{"compound": "B2 TiRu", "method": "WC", "cell volume (2 atoms) [Å³]": 28.41}
{"compound": "rhombohedral PtNi₃Si₄", "space_group": "R3, no. 146", "method": "MACE-MPA-0 (machine-learned potential)", "volume of the conventional unit cell (hexagonal axes) [Å³]": 290.4, "number of formula units Z": 3}
{"compound": "tetragonal Cu₂HgTiS₄", "space_group": "I4̄2m, no. 121", "method": "rVV10", "volume of the conventional unit cell (16 atoms) [Å³]": 335.5}
{"compound": "CuAu2InO6", "space_group": "C2/c", "method": "r²SCAN+rVV10", "volume of the unit cell (Z = 4) [Å³]": 507.2}